r²SCAN gives Ta3SiC (space group Cmcm) a maximum phonon frequency of 746 cm-1, an average phonon frequency of 285 cm-1, a Debye temperature from the first moment of the phonon density of states of 546 K, a width of the largest phonon bandgap of 145 cm-1, a zero-point energy correction of 52.9 meV/atom and a specific heat at constant volume at 298 K of 0.177 J/g·K.
r²SCAN+rVV10 predicts that Pt3GaO8 (space group R-3m, no. 166) (remark: may be too low, without LO-TO splitting) has a maximum phonon frequency of 622 cm-1.
r²SCAN gives V4SiSe4S4 (space group F-43m) (remark: may be too low, without LO-TO splitting) a maximum phonon frequency of 438 cm-1.
r²SCAN+rVV10 gives SrAg2SiSe3S (space group P1, no. 1) a maximum phonon frequency of 519 cm-1, a highest zone-center longitudinal optical phonon frequency of 519 cm-1, an average phonon frequency of 158 cm-1, a Debye temperature from the first moment of the phonon density of states of 303 K, a width of the largest phonon bandgap of 127 cm-1 and a zero-point energy correction of 29.4 meV/atom.
r²SCAN predicts that Na4SnS4 (space group P-421c, no. 114) has a maximum phonon frequency of 369 cm-1, a highest zone-center longitudinal optical phonon frequency of 369 cm-1, an average phonon frequency of 178 cm-1, a Debye temperature from the first moment of the phonon density of states of 341 K, a width of the largest phonon bandgap of 67 cm-1 and a zero-point energy correction of 33.0 meV/atom.
r²SCAN+U gives ScCrO4 (space group Fddd, no. 70) (remark: may be too low, without LO-TO splitting) a maximum phonon frequency of 957 cm-1.
r²SCAN predicts that monoclinic AgSCN has a maximum phonon frequency of 2197 cm-1, a highest zone-center longitudinal optical phonon frequency of 2197 cm-1, an average phonon frequency of 402 cm-1, a Debye temperature from the first moment of the phonon density of states of 772 K, a width of the largest phonon bandgap of 1378 cm-1 and a zero-point energy correction of 74.8 meV/atom.
r²SCAN+U predicts that YTiO3 (space group Cc, no. 9) has a maximum phonon frequency of 732 cm-1, an average phonon frequency of 347 cm-1, a Debye temperature from the first moment of the phonon density of states of 665 K, a width of the largest phonon bandgap of 9 cm-1, a zero-point energy correction of 64.5 meV/atom and a specific heat at constant volume at 298 K of 0.526 J/g·K.